compound  space group  theory  ΔE_f [eV per atom]
RbTl3Cu4O4  Cm  r2SCAN+U  -0.76
Zr3Sb2O3  Cmcm  DFT (PBEsol)  -1.76
InSb2S4Cl  C2/m  DFT-LDA  -0.55
ZnNi2Sc  P4/mmm  r2SCAN+rVV10  -0.37